With r²SCAN, we obtain for the (110) surface of cubic SnWO4 (outermost layer SnO, subsurface O) a surface LUMO depth below the bulk conduction band minimum of 0.43 eV and a mean in-plane tensile surface stress of 0.3 N/m.